DFT results

Lu2C in R-3m / PBEsol+SOC / mean density of states in a window of roughly ±0.2 eV centred on E_F: 0.775 states/eV per atom
ordered HgSe0.8Te0.2 in Immm / SCAN (remark: doubtful) / mean density of states in a window of roughly ±0.2 eV centred on E_F: 0.484 states/eV per atom
Mg (0001) (P63/mmc) grown on CdS (111)A (F-43m) / r²SCAN+rVV10 / d_min (film–substrate): 2.37 Å / interfacial dipole energy: -0.890 eV
MgAl(HPO4)(PO4)·2H2O in P21 / r²SCAN / square root of the per-axis mean-square displacement (MSD) of Mg at 298 K: 0.089 Å / square root of the per-axis mean-square displacement (MSD) of Al at 298 K: 0.082 Å / square root of the per-axis mean-square displacement (MSD) of H at 298 K: 0.182 Å / square root of the per-axis mean-square displacement (MSD) of P at 298 K: 0.079 Å / square root of the per-axis mean-square displacement (MSD) of O at 298 K: 0.111 Å
Hf2CuSi3 in P-4m2 / r²SCAN / net magnetization: 0.00 μ_B/atom
CH6N2O3 in Pbcn / r²SCAN+rVV10 / energy above the convex hull: 275 meV per atom / cohesive energy: 3.90 eV atom⁻¹ / mass density: 1.60 g/cm^3
La2RhPd3Sb4 in P-4m2 / r²SCAN / Re(ε) at 633 nm: 0.77 / dielectric loss factor ε″ at 633 nm wavelength: 17
Cu2ZnSnS4 in I-42m, +2.25% uniaxial strain along [110] / DFT-LDA / strain-induced change in total energy: 2.675 meV per atom / uniaxial tensile stress (negative in compression): 1.983 GPa
Y4CdAuZn2 in Pmm2, +1.5% equibiaxial strain in (100) / GGA-PBEsol / theoretical band gap E_g: 0.00 eV
GdCrB4 in Pbam / r²SCAN / V_zz(Gd): -5.27 ×10²¹ V/m² / EFG asymmetry (Gd): 0.77 / Gd quadrupolar coupling magnitude: 162 MHz / Gd NQR frequency ν_NQR (highest line): 88.7 MHz / V_zz(Cr): 2.50 ×10²¹ V/m² / EFG asymmetry (Cr): 0.46
Hf5MnSb2 in I4/mcm / r²SCAN (remark: the magnetic order is undecided) / net magnetization: 0.23 μ_B/atom
Ca5Al in C2/m / r²SCAN / compression modulus: 20 GPa